AMSET without the carriers' screening of phonons (r2SCAN's bands fitted to HSE06's, with spin-orbit coupling) predicts that AlTe in P6<sub>3</sub>/mmc has a relative contribution of polar optical phonons to hole scattering in the pure crystal at 600 K of 79 %, a ratio of the maximum p-type power factor along the best axis to the worst-axis power factor at the same carrier concentration (AMSET, 600 K) of 3.1, a p-type PF_max (AMSET, best axis, 600 K) of 19.3 μW/(cm K²), a hole conductivity σ<sub>p</sub> from AMSET (10¹⁹ holes/cm³, 600 K) of 28 S/cm and a hole mobility at p = 10¹⁹ cm⁻³ and 600 K (AMSET) of 17 cm²/Vs.